cubic C(100) on top of cubic PbTiO3(100), coincidence cell 2 by r2SCAN+rVV10 -> minimum interfacial distance 1.27 Å
Ag2 Rh1 Y1 [P4/mmm, #123] by DFT (r2SCAN) -> interband part of Im ε(ω) at a photon energy of 0.5 eV 29, interband part of Im ε(ω) at a photon energy of 0.75 eV 29, interband part of Im ε(ω) at a photon energy of 1 eV 35, interband part of Im ε(ω) at a photon energy of 1.25 eV 34, interband part of Im ε(ω) at a photon energy of 1.5 eV 32, interband part of Im ε(ω) at a photon energy of 2 eV 26
Ba3Pt3Zn [Cmcm] by DFT (r2SCAN) -> mean Ba Bader volume 27.5 Å^3, mean Pt Bader volume 29.4 Å^3, mean Zn Bader volume 19.6 Å^3
La1 Ni1 [Cmcm, #63] by DFT (r2SCAN) (remark: without LO-TO splitting) -> highest-frequency Γ mode without LO–TO splitting 122 cm^-1
MgCd3Se4 [P-43m] by r2SCAN+rVV10 -> bulk modulus B 53 GPa
Pt7Ge [Fm-3m], -1% uniaxial strain along [110] by DFT (PBEsol) -> cell volume per atom 14.9 Å^3/atom
C18H10Cl2O2S2 [P-1, #2], uniaxially strained by -2.4% along [100] by HSE06+D3(BJ) (remark: doubtful) -> electron band mass 6.25 m_0
Ba3 Cu2 Mg2 P4 [P-3m1, #164] by r2SCAN + SOC (remark: The undoped crystal's own electrons and holes change the coefficient by 10 μV/K or more up to 10¹⁸ per cm³ at 300 K, up to 10¹⁹ at 600 K and up to 10²⁰ at 900 K, and the second set's often at heavier doping and lower temperature too. Those values hang on the gap, and on giving electrons and holes the same relaxation time. r2SCAN usually makes a gap too narrow. HSE06 gives these bands a gap of 0.72 eV) -> relaxation-time-normalized electrical conductivity of the undoped crystal parallel to the a axis at 300 K 0.036 ×10¹⁸ per Ω m s, relaxation-time-normalized electrical conductivity of the undoped crystal parallel to the a axis at 600 K 1.0 ×10¹⁸ per Ω m s, relaxation-time-normalized electrical conductivity of the undoped crystal parallel to the a axis at 900 K 3.7 ×10¹⁸ per Ω m s, intrinsic c-axis conductivity per unit relaxation time (σc/τ) at T = 300 K 0.0014 ×10¹⁸ per Ω m s, intrinsic c-axis conductivity per unit relaxation time (σc/τ) at T = 600 K 0.025 ×10¹⁸ per Ω m s, intrinsic c-axis conductivity per unit relaxation time (σc/τ) at T = 900 K 0.072 ×10¹⁸ per Ω m s
Li4MnRhO6 [C2] by r2SCAN + SOC -> μ_orb of Mn (spins ∥ [−0.71 0 1]) -0.016 μ_B, μ_orb of Rh (spins ∥ [−0.71 0 1]) -0.033 μ_B, μ_orb of Mn (spins ∥ [1 0 0.84]) -0.020 μ_B, μ_orb of Rh (spins ∥ [1 0 0.84]) 0.118 μ_B
Pt2 Ti2 Zn1 [P4/mbm, #127] by DFT (r2SCAN) -> enthalpy of formation -0.78 eV/atom
Ag1 Cu2 Ga2 Zn2 [C2/m, #12] by DFT (r2SCAN) -> 3d-projected local density of states at the Fermi level per eV per copper atom 0.074, 4d-projected local density of states at the Fermi level per eV per silver atom 0.067, 3d-projected local density of states at the Fermi level per eV per zinc atom 0.008, 4s-projected local density of states at the Fermi level per eV per gallium atom 0.11, 4p-projected local density of states at the Fermi level per eV per gallium atom 0.33
trigonal GeO2(10-10) on top of 1L-MoSe2 by r2SCAN+rVV10 (remark: an idealized interface; this method failed its lab check) -> inverse interfacial capacitance density including ionic relaxation 1.7 m²/F, relaxed-ion EOT penalty 0.6 Å
Cu3Co [R-3m] by DFT (r2SCAN) -> net magnetization 0.42 μB/atom
MgZn7S7Te [P1], neutral S vacancy (site 3 of 7), 32-atom cell by hybrid DFT (HSE06) -> calculated largest spacing between adjacent energy levels near the Fermi level 1.821 eV, calculated HOMO-LUMO energy gap ΔEHL 1.821 eV
K2NiF4-type K2MgF4, electron carriers by HSE06 + SOC -> thermopower S with 1e+18 carriers/cm³ at 900 K -562 uV/K, thermopower S with 1e+19 carriers/cm³ at 900 K -365 uV/K, thermopower S with 1e+20 carriers/cm³ at 900 K -179 uV/K
B4 Ta3 [Immm, #71] by PBEsol + SOC -> plasma energy ħω_p along a 6.1 eV, plasma energy ħω_p in the b direction 5.7 eV, Drude plasma energy ħω_p in the c direction 5.4 eV
grumiplucite (Bi2HgS4) [C2/m, #12], valence-band holes by r2SCAN + SOC (remark: The undoped crystal's own electrons and holes change the coefficient by 10 μV/K or more up to 10¹⁸ per cm³ at 900 K, and the second set's often at heavier doping and lower temperature too. Those values hang on the gap, and on giving electrons and holes the same relaxation time. r2SCAN usually makes a gap too narrow. HSE06 gives these bands a gap of 1.35 eV) -> thermopower S with 1e+18 carriers/cm³ at 600 K 630 uV/K, thermopower S with 1e+19 carriers/cm³ at 600 K 435 uV/K, thermopower S with 1e+20 carriers/cm³ at 600 K 258 uV/K, thermopower S with 1e+21 carriers/cm³ at 600 K 139 uV/K
GeO2 (germanium(IV) oxide) [P1, #1] by DFT (r2SCAN) -> enthalpy of formation -1.69 eV/atom [experiment: GeO2 (amorphous): formation enthalpy = -128.3 kcal/mol (298 K, glass)]
La2 Na3 Pr1 Te6 [C2/m, #12] by r2SCAN+rVV10 shifted to the HSE06 gap (remark: 4f levels left out) -> calculated E_onset − Eg 0.78 eV, photon energy hν at the 10 per micron onset of direct absorption 2.76 eV, direct contribution to the absorption coefficient at 589 nm 0.00 per μm, ideal PCE at 0.5 μm absorber thickness (direct transitions only) 6.0 %
Al1 In2 P3 [I-4m2, #119] by r2SCAN + SOC -> relaxation-time-normalized electrical conductivity of the undoped crystal parallel to the a axis at 900 K 0.00012 ×10¹⁸ per Ω m s, intrinsic c-axis conductivity per unit relaxation time (σc/τ) at T = 900 K 7.4e-05 ×10¹⁸ per Ω m s
Cr1 Cu1 S4 Ta1 [Imma, #74] by DFT (r2SCAN) -> bulk modulus B 102 GPa
tetragonal Ba2CaWO6(001)/t-HfO2(001) heterointerface by r2SCAN+rVV10 with HSE06 band edges -> valence band offset of Ba2CaWO6 with respect to HfO2 0.977 eV, conduction band offset of Ba2CaWO6 with respect to HfO2 -1.08 eV
Al1 In4 N5 [I-4m2, #119] by DFT (PBEsol) -> Hill shear modulus 61.10 GPa, VRH-averaged elastic modulus E 161.0 GPa, single-crystal elastic constant C11 249.6 GPa, single-crystal elastic constant C12 67.18 GPa, single-crystal elastic constant C13 124.7 GPa, single-crystal elastic constant C33 188.7 GPa
LaVO4 (lanthanum orthovanadate) [P4/nbm, #125], temp. 300 K by DFT (r2SCAN) -> frequency at 50% cumulative lattice thermal conductivity 78 cm^-1, frequency at 90% cumulative lattice thermal conductivity 289 cm^-1
La2CoNi3Sb4 [P-4m2] by DFT (r2SCAN) -> plasma frequency 2.93 eV, vF,rms 4.81 ×10⁵ m/s, ρ0 × λ 29.9 ×10⁻¹⁶ Ω m², minimum plasma energy ħω_p 2.05 eV, ħω_p (max) 3.29 eV, electrical resistivity times electron mean free path (ρ·λ) for transport along the best axis 23.9 ×10⁻¹⁶ Ω m²
Au2 Cd1 F8 [P4/mcc, #124] by DFT (r2SCAN) -> frequency of the strongest IR mode 564 cm^-1, intensity of the strongest infrared line 680 km/mol, sum of IR intensities 1977 km/mol, highest LO frequency of the IR-active modes 632 cm^-1
rock-salt KCl [Fm-3m] by vdW-DF-cx -> bulk modulus B 17 GPa [experiment: bulk modulus = 17.5 GPa (rocksalt, 298 K, isothermal, from compiled compressibilities)]
Cl2 Si1 Y2 [P-3m1, #164], temp. 600 K by r2SCAN+rVV10 -> a-axis κph within one 100 nm crystallite 4.2 W/m-K, lattice thermal conductivity along the b axis within a single 100 nm grain 4.2 W/m-K, c-axis lattice thermal conductivity of a single 100 nm grain 0.44 W/m-K
Al3 Ir4 Zn1 [R-3m, #166] by DFT (r2SCAN) -> density of states at the Fermi energy including spin-orbit interaction 0.14 per eV per atom, cohesive energy including spin-orbit coupling 5.59 eV/atom
Al1 In3 Sr3 [C2/m, #12] by DFT (r2SCAN) -> average QTAIM charge of Sr 1.32 e, average QTAIM charge of In -1.28 e, average QTAIM charge of Al -0.13 e
S5 Sn1 Y5 [C2/m, #12] by r2SCAN+rVV10 -> average QTAIM charge of Y 1.85 e, average QTAIM charge of Sn -1.93 e, average QTAIM charge of S -1.46 e
LuPS4 (lutetium orthothiophosphate) [P-1, #2] by r2SCAN+rVV10 -> electric field gradient Vzz at Lu -7.69 ×10²¹ V/m², Lu-site field-gradient asymmetry parameter 1, absolute value of eQV_zz/h at the lutetium nucleus 649 MHz, highest Lu NQR frequency 124 MHz, electric field gradient Vzz at P -1.93 ×10²¹ V/m², P-site field-gradient asymmetry parameter 0.21